DFT results

Formula; Space group; System; Theory; Remark; Result
C9H14ClNO4S2; P-1, #2; -; r2SCAN+rVV10; -; "band gap pressure coefficient -58.2 meV/GPa; calculated change in band gap per unit volumetric strain 0.71 eV; calculated hydrostatic deformation potential of the lowest direct gap (dE/d ln V) 0.47 eV; bulk modulus 12.2 GPa"
MnFeSn4; I4/mcm, #140; -; r²SCAN; -; "maximum local spin magnetic moment μ_spin within a sphere 3.83 μB; relative energy of the lowest-lying non-altermagnetic spin structure (lowest altermagnet taken as zero) -20 meV per magnetic atom"
ordered Mg0.5Zn0.5Se; Pmn2_1, #31; electrons; HSE06 + SOC; -; "thermoelectric power (TEP) at 300 K with doping of 1e+18 per cubic centimetre -271 μV K⁻¹; thermoelectric power (TEP) at 300 K with doping of 1e+19 per cubic centimetre -105 μV K⁻¹; thermoelectric power (TEP) at 300 K with doping of 1e+20 per cubic centimetre -27 μV K⁻¹"
W2O3(PO4)2; P21/m; -; r2SCAN shifted to the HSE06 gap; -; "refractive index in the long-wavelength limit 1.92; high-frequency relative permittivity 3.70; refractive index at 589 nm 1.98; static electronic birefringence 0.080; refractive-index anisotropy at 589 nm 0.088; νd 25"
BaAlSb2O8; P-3m1; -; PBEsol; -; lowest optical phonon frequency at Γ (imaginary shown as negative) -75.51 1/cm
IrP3O9; P-1, #2; point defect Va_O, atomic position 2i: 0.33, 0.88, 0.07; r2SCAN with HSE06 band edges; further charges may be stable; "acceptor level (0/−1) above Ev 3.10 eV; acceptor level (0/−1) below Ec 1.13 eV"
Ca2Ta2O6F; Fd-3m, #227; -; r²SCAN; -; "electron occupation of the 5d subshell per tantalum atom 2.4; normalized first moment of the occupied Ta 5d projected density of states about EF -7.12 eV; electron occupation of the 2p subshell per oxygen atom 5.0; normalized first moment of the occupied O 2p projected density of states about EF -6.32 eV; electron occupation of the 2p subshell per fluorine atom 5.8; normalized first moment of the occupied F 2p projected density of states about EF -9.02 eV"
MgY3O; Pmmm, #47; -; HSE06; -; lowest optical phonon frequency at Γ (imaginary shown as negative) 98.72 1/cm
Mg(10-11) [P6_3/mmc] on a TiC(100) [Fm-3m] substrate; -; -; r2SCAN+rVV10; -; "interface separation energy 2.19 J/m2; minimum interfacial distance 2.16 Å; contact potential difference -0.776 eV"
Ce2RhIn8; P4/mmm; -; r²SCAN; -; "elastic constant C11 122 GPa; elastic constant C12 38.0 GPa; elastic constant C13 40.4 GPa; elastic constant C33 116 GPa; elastic constant C44 42.6 GPa; elastic constant C66 39.5 GPa"
La4CoAu3; P4/mmm, #123; -; r2SCAN + SOC; -; "Co orbital magnetic moment (spin quantization axis along c) 0.074 μB; mL(Co) with spins along the a direction 0.079 μB"
SrLa2Te4; I-42d, #122; temperature: 600 K; r2SCAN+rVV10; -; "lattice thermal conductivity 0.73 W/m·K; lattice contribution to thermal conductivity in the isotopically pure limit 0.74 W/m·K; lattice thermal conductivity κL for 100 nm grains 0.67 W/m·K; lattice heat diffusivity 0.59 mm²/s; CV/V 1.25 MJ/(m³ K); heat-capacity-weighted phonon–phonon linewidth in per cent of frequency 3.5"
ZrMo2O8; P-3m1; +1% uniaxial strain along [1-100]; vdW-DF-C09; -; calculated band-gap energy 3.12 eV
AgBiCuO4; Imma; -; r2SCAN+U; -; ΔEf -0.75 eV per atom
Mg4PdAg5; C2/m; -; r²SCAN; -; "reflectivity (450 nm) 64 %; reflectivity (550 nm) 69 %; reflectivity (633 nm) 86 %; reflectivity (650 nm) 88 %"
Pd4Pt2Cu3; C2/m, #12; -; r²SCAN; -; interband ε2 averaged over 800–2500 nm 49
KHf2PbSe6; C2/c, #15; -; r²SCAN; -; average volume per atom 29.1 Å³ per atom
BaCa2P2; P-3m1, #164; temperature: 600 K; r2SCAN+rVV10; -; "percentage ratio of third-order to harmonic forces under classical thermal sampling 26; four-phonon scattering as a percentage of all scattering of heat-carrying phonons 13; coherences' conductivity κC as a percentage of total lattice thermal conductivity 7"
Ni2PdO4; Cmmm, #65; -; r2SCAN+U and HSE06; -; "strongest infrared line wavenumber 542 1/cm; integrated intensity of the strongest infrared absorption band 1225 km/mol; total infrared intensity 3510 km/mol; largest ωLO among the polar modes 661 1/cm"
B2 FeCo; Pm-3m; neutral Fe vacancy, Fe-rich; r²SCAN; -; defect formation energy 2.47 eV
Hf2TiS5Se; Cm; -; RS-DDH; -; calculated lowest direct bandgap 1.097 eV
Ca2Ag5Al5; Amm2, #38; -; r²SCAN; -; "hyperbolic bandwidth 0.00 eV; interband ε2 averaged over 800–2500 nm 39"
CuTe2Se2; C2/c; -; r2SCAN+rVV10; -; interband ε2 averaged over 800–2500 nm 22
RbHg2MnBr8; P-1; -; r2SCAN+U+rVV10; -; average volume per atom 30.5 Å³ per atom